Simulation summary

glauberite (Na2Ca(SO4)2)
functional: r2SCAN
mean on site force constant (Na): 43 N/m
mean on site force constant (Ca): 119 N/m
mean on site force constant (S): 1258 N/m
mean on site force constant (O): 361 N/m

CoPt5(10-10) slab in P-62m, hexagonal, thickness t = 12.3 Å
functional: PBEsol+DMFT
largest lasting moment of a d shell in the paramagnet: 1.741 μB
largest instantaneous moment of a d shell: 1.971 μB

Au13Ge2 in P-1
functional: r2SCAN
mean Bader basin volume (Au): 18.9 Å³
mean Bader basin volume (Ge): 14.1 Å³

BaIrGe3 in I4mm, tetragonal
functional: r2SCAN
unscreened plasma energy of free electrons: 3.91 eV
least unscreened plasma energy over polarisations: 3.63 eV
lowest plasmon: 14.71 eV
plasmonic quality −ε1/ε2 at 633 nm: 0.41
sunlight absorbed by an opaque piece: 43 %
daylight through a 10 nm film: 36 %

HfGa2 in Cmcm, orthorhombic
functional: TM
energy of formation: -0.5 eV/atom

Ho2Te4O11 in C2/c, monoclinic, calculated at 300 K
functional: r2SCAN
cubic forces at classical thermal displacements percent of harmonic: 15
four phonon percent of heat carrying phonons scattering: 9
tunnelling percent of conductivity: 17

MgGeN2 in I-42d, tetragonal, free carriers (electrons)
functional: HSE06+SOC
Seebeck coefficient at 900 K (doping 1e+18 per cm³): -463 μV/K
Seebeck coefficient at 900 K (doping 1e+19 per cm³): -269 μV/K
Seebeck coefficient at 900 K (doping 1e+20 per cm³): -106 μV/K

FeCoPt2 in Cmmm, orthorhombic
functional: r2SCAN
sizes of spin moments (with spin-orbit coupling, Fe): 3.34 μB
sizes of spin moments (with spin-orbit coupling, Co): 2.19 μB
sizes of spin moments (with spin-orbit coupling, Pt): 0.40 μB
net spin moment (with spin-orbit coupling): 6.08 μB per formula unit